Calculated properties

- Fe5Pt3Ni2 (P4/mmm): PBEsol (remark: another spin order may be lower) magnetic moment 16.00 μB per formula unit
- InSiS (R-3m, #166): optB86b-vdW magnetic moment 0.00 μB per formula unit